With r2SCAN, we obtain for Hg2In3 (space group I-43d) a density of 8.92 g/cm³, an energy above competing phases of 62 meV/atom, a cohesive energy of 1.58 eV/atom and a states at Fermi level of 0.45 per eV per atom.
Calculations on Te-Si-As glass (24 at.% Si and 22 at.% As, balance Te) with r2SCAN+rVV10 (remark: a learned potential made the glass) yield a density of 4.653 g/cm³, a Young's modulus of 20.012 GPa, a mean coordination of 2.737, a mean bond length of 2.549 Å and a formation energy of 0.043 eV/atom.